First-principles data

| Crystal | Symmetry | Method | Unit-cell volume [Å³] | Number of formula units Z |
|---|---|---|---|---|
| C₇H₁₉Cl₂CuN₃ | P-1, No. 2 | r2SCAN+rVV10 | 547.8 | 2 |